Li1 Po3 Sr1 (space group Cmcm, No. 63) / r2SCAN+rVV10 / ω$_p$,min over all directions: 0.09 eV / largest principal plasma frequency: 7.18 eV / square root of the Fermi-surface average of v_F²: 17.38 10⁵ m/s / resistivity × mean free path (ρλ): 24.9 10⁻¹⁶ Ω m² / ρ$_{0λ}$ along the optimal transport axis: 16.6 10⁻¹⁶ Ω m² / net transport spin polarization along the majority-spin direction: 0.0 %